We ran HSE06 on La2RuCuC [P4/mmm] and found that its unit cell volume (5 atoms) is 108.4 Å³ and its volume per atom is 21.69 Å³.

We ran PBE on LuNbO4 [Pmc21] and found that its unit-cell volume (12 atoms) is 146.3 Å³.